Computed values

Within r2SCAN, tetragonal InO$_{5}$Sr$_{4}$ (#79) is found to have a bare conduction-electron plasma energy E$_{p}$ of 1.80 eV, a minimum principal-axis bare plasma energy ħω_p,min of 0.62 eV, a lowest plasmon energy ħω_pl of 1.50 eV, an interband absorption onset energy of 3.01 eV, a transparency bandwidth above the plasmon resonance of 1.51 eV and a total solar absorptance of an opaque surface of 79 %.
tetragonal Ge$_{2}$RuTi$_{2}$ (#127) was studied in r2SCAN, where its bare conduction-electron plasma energy E$_{p}$ equals 2.40 eV, its minimum principal-axis bare plasma energy ħω_p,min equals 2.04 eV, its lowest plasmon energy ħω_pl equals 19.70 eV, its total solar absorptance of an opaque surface equals 46 %, its luminous transmittance T$_{lum}$ for a 10 nm thin film equals 20 % and its width of the energy range where the principal components of Re ε differ in sign equals 0.00 eV.
monoclinic Pt$_{3}$RhTi$_{4}$ (#6) was studied in r2SCAN, where its bare conduction-electron plasma energy E$_{p}$ equals 2.91 eV, its minimum principal-axis bare plasma energy ħω_p,min equals 2.85 eV, its lowest plasmon energy ħω_pl equals 12.32 eV, its total solar absorptance of an opaque surface equals 45 %, its luminous transmittance T$_{lum}$ for a 10 nm thin film equals 19 % and its width of the energy range where the principal components of Re ε differ in sign equals 0.00 eV.
hexagonal AgCuSr (#187) was studied in r2SCAN, where its bare conduction-electron plasma energy E$_{p}$ equals 5.25 eV, its minimum principal-axis bare plasma energy ħω_p,min equals 4.29 eV, its lowest plasmon energy ħω_pl equals 6.70 eV, its Q$_{LSP}$ (−ε′/ε″) at 633 nm equals 0.54, its total solar absorptance of an opaque surface equals 38 % and its luminous transmittance T$_{lum}$ for a 10 nm thin film equals 39 %.
CoAl2 (I4/mmm) was studied in r2SCAN, where its bare conduction-electron plasma energy E$_{p}$ equals 4.24 eV, its minimum principal-axis bare plasma energy ħω_p,min equals 3.36 eV, its lowest plasmon energy ħω_pl equals 18.61 eV, its total solar absorptance of an opaque surface equals 49 %, its luminous transmittance T$_{lum}$ for a 10 nm thin film equals 18 % and its width of the energy range where the principal components of Re ε differ in sign equals 0.00 eV.
tetragonal Au$_{4}$NbZn (#123) was studied in r2SCAN, where its bare conduction-electron plasma energy E$_{p}$ equals 6.65 eV, its minimum principal-axis bare plasma energy ħω_p,min equals 5.17 eV, its lowest plasmon energy ħω_pl equals 11.62 eV, its Q$_{LSP}$ (−ε′/ε″) at 633 nm equals 0.66, its total solar absorptance of an opaque surface equals 30 % and its luminous transmittance T$_{lum}$ for a 10 nm thin film equals 30 %.
Within r2SCAN, orthorhombic Ga$_{2}$Ge$_{3}$Yb (#36) is found to have a bare conduction-electron plasma energy E$_{p}$ of 1.22 eV, a minimum principal-axis bare plasma energy ħω_p,min of 0.76 eV, a lowest plasmon energy ħω_pl of 14.89 eV, a total solar absorptance of an opaque surface of 53 %, a luminous transmittance T$_{lum}$ for a 10 nm thin film of 20 % and a width of the energy range where the principal components of Re ε differ in sign of 0.00 eV.
monoclinic Sb$_{5}$SeY$_{6}$ (#12) was studied in r²SCAN+rVV10, where its bare conduction-electron plasma energy E$_{p}$ equals 3.10 eV, its minimum principal-axis bare plasma energy ħω_p,min equals 3.03 eV, its lowest plasmon energy ħω_pl equals 0.82 eV, its transparency bandwidth above the plasmon resonance equals 0.15 eV, its total solar absorptance of an opaque surface equals 62 % and its luminous transmittance T$_{lum}$ for a 10 nm thin film equals 36 %.
Within r2SCAN, trigonal Au$_{3}$ScZn$_{2}$ (#164) is found to have a bare conduction-electron plasma energy E$_{p}$ of 5.40 eV, a minimum principal-axis bare plasma energy ħω_p,min of 4.32 eV, a lowest plasmon energy ħω_pl of 11.59 eV, a Q$_{LSP}$ (−ε′/ε″) at 633 nm of 0.95, a total solar absorptance of an opaque surface of 27 % and a luminous transmittance T$_{lum}$ for a 10 nm thin film of 32 %.
Within r2SCAN, Ca2Ni3Ga4 (Fmmm) is found to have a bare conduction-electron plasma energy E$_{p}$ of 3.62 eV, a minimum principal-axis bare plasma energy ħω_p,min of 3.05 eV, a lowest plasmon energy ħω_pl of 13.03 eV, a Q$_{LSP}$ (−ε′/ε″) at 633 nm of 0.57, a total solar absorptance of an opaque surface of 35 % and a luminous transmittance T$_{lum}$ for a 10 nm thin film of 28 %.
Within r2SCAN, La2IrIn8 (P4/mmm) is found to have a bare conduction-electron plasma energy E$_{p}$ of 4.52 eV, a minimum principal-axis bare plasma energy ħω_p,min of 3.08 eV, a lowest plasmon energy ħω_pl of 12.02 eV, a Q$_{LSP}$ (−ε′/ε″) at 633 nm of 0.29, a total solar absorptance of an opaque surface of 35 % and a luminous transmittance T$_{lum}$ for a 10 nm thin film of 20 %.
Sr3YIn4 (P4/mmm) was studied in r2SCAN, where its bare conduction-electron plasma energy E$_{p}$ equals 4.43 eV, its minimum principal-axis bare plasma energy ħω_p,min equals 3.67 eV, its lowest plasmon energy ħω_pl equals 10.74 eV, its Q$_{LSP}$ (−ε′/ε″) at 633 nm equals 0.38, its total solar absorptance of an opaque surface equals 37 % and its luminous transmittance T$_{lum}$ for a 10 nm thin film equals 29 %.
Within r2SCAN, tetragonal IrRhSc$_{2}$ (#123) is found to have a bare conduction-electron plasma energy E$_{p}$ of 4.19 eV, a lowest plasmon energy ħω_pl of 11.35 eV, a Q$_{LSP}$ (−ε′/ε″) at 633 nm of 0.73, a total solar absorptance of an opaque surface of 39 %, a luminous transmittance T$_{lum}$ for a 10 nm thin film of 44 % and a width of the energy range where the principal components of Re ε differ in sign of 0.00 eV.
trigonal La$_{2}$Pd$_{12}$Si$_{7}$ (#147) was studied in r2SCAN, where its bare conduction-electron plasma energy E$_{p}$ equals 2.50 eV, its minimum principal-axis bare plasma energy ħω_p,min equals 2.24 eV, its lowest plasmon energy ħω_pl equals 16.24 eV, its Q$_{LSP}$ (−ε′/ε″) at 633 nm equals 0.18, its total solar absorptance of an opaque surface equals 42 % and its luminous transmittance T$_{lum}$ for a 10 nm thin film equals 30 %.
orthorhombic In$_{3}$Mg$_{8}$Sn$_{2}$ (#65) was studied in r2SCAN, where its bare conduction-electron plasma energy E$_{p}$ equals 2.87 eV, its minimum principal-axis bare plasma energy ħω_p,min equals 1.84 eV, its lowest plasmon energy ħω_pl equals 11.63 eV, its total solar absorptance of an opaque surface equals 38 %, its luminous transmittance T$_{lum}$ for a 10 nm thin film equals 10 % and its width of the energy range where the principal components of Re ε differ in sign equals 0.16 eV.
Within r2SCAN, orthorhombic InPdSr (#57) is found to have a bare conduction-electron plasma energy E$_{p}$ of 3.45 eV, a minimum principal-axis bare plasma energy ħω_p,min of 1.61 eV, a lowest plasmon energy ħω_pl of 9.96 eV, a Q$_{LSP}$ (−ε′/ε″) at 633 nm of 0.54, a total solar absorptance of an opaque surface of 37 % and a luminous transmittance T$_{lum}$ for a 10 nm thin film of 33 %.
Within r2SCAN, hexagonal Al$_{5}$Ba$_{4}$InSr (#187) is found to have a bare conduction-electron plasma energy E$_{p}$ of 2.40 eV, a lowest plasmon energy ħω_pl of 10.05 eV, a Q$_{LSP}$ (−ε′/ε″) at 633 nm of 0.02, a total solar absorptance of an opaque surface of 47 %, a luminous transmittance T$_{lum}$ for a 10 nm thin film of 31 % and a width of the energy range where the principal components of Re ε differ in sign of 0.00 eV.
monoclinic IrNi$_{2}$Te$_{6}$ (#12) was studied in r²SCAN+rVV10, where its bare conduction-electron plasma energy E$_{p}$ equals 3.35 eV, its minimum principal-axis bare plasma energy ħω_p,min equals 2.67 eV, its lowest plasmon energy ħω_pl equals 18.94 eV, its Q$_{LSP}$ (−ε′/ε″) at 633 nm equals 0.27, its total solar absorptance of an opaque surface equals 39 % and its luminous transmittance T$_{lum}$ for a 10 nm thin film equals 25 %.
Within r2SCAN, rock-salt MnN is found to have a bare conduction-electron plasma energy E$_{p}$ of 6.24 eV, a lowest plasmon energy ħω_pl of 10.78 eV, a Q$_{LSP}$ (−ε′/ε″) at 633 nm of 0.79, a total solar absorptance of an opaque surface of 38 %, a luminous transmittance T$_{lum}$ for a 10 nm thin film of 45 % and an average interband dielectric loss factor ε″ over the 800–2500 nm band of 18.
Within r2SCAN, tetragonal Sc$_{2}$SnZn (#123) is found to have a bare conduction-electron plasma energy E$_{p}$ of 4.06 eV, a minimum principal-axis bare plasma energy ħω_p,min of 3.59 eV, a lowest plasmon energy ħω_pl of 14.04 eV, a total solar absorptance of an opaque surface of 48 %, a luminous transmittance T$_{lum}$ for a 10 nm thin film of 30 % and a width of the energy range where the principal components of Re ε differ in sign of 0.00 eV.
orthorhombic Cu$_{6}$YZr (#25) was studied in r2SCAN, where its bare conduction-electron plasma energy E$_{p}$ equals 3.94 eV, its minimum principal-axis bare plasma energy ħω_p,min equals 3.16 eV, its lowest plasmon energy ħω_pl equals 13.74 eV, its Q$_{LSP}$ (−ε′/ε″) at 633 nm equals 0.27, its total solar absorptance of an opaque surface equals 38 % and its luminous transmittance T$_{lum}$ for a 10 nm thin film equals 31 %.
tetragonal AlBaIn$_{2}$Zn (#119) was studied in r2SCAN, where its bare conduction-electron plasma energy E$_{p}$ equals 4.50 eV, its minimum principal-axis bare plasma energy ħω_p,min equals 3.66 eV, its lowest plasmon energy ħω_pl equals 11.00 eV, its Q$_{LSP}$ (−ε′/ε″) at 633 nm equals 0.04, its total solar absorptance of an opaque surface equals 41 % and its luminous transmittance T$_{lum}$ for a 10 nm thin film equals 19 %.